optB86b-vdW predicts that B2 YZn (space group Pm-3m) has a unit cell volume of 44.48 Å³ and a number of atoms in the cell of 2. r²SCAN0 predicts that B2 RuSc (space group Pm-3m, no. 221) has a unit cell volume (Z = 1) of 32.24 Å³ and a volume per atom of 16.12 Å³.